{"compound": "SnSi9C2", "space_group": "P3m1, no. 156", "method": "rev-vdW-DF2", "unit-cell volume [Å³]": 228.3, "number of atoms in the cell": 12}
{"compound": "Cd3PbSeTe3", "space_group": "Pmm2, no. 25", "method": "PET-OMat-S (machine-learned potential)", "unit-cell volume [Å³]": 300.2, "number of formula units Z": 1}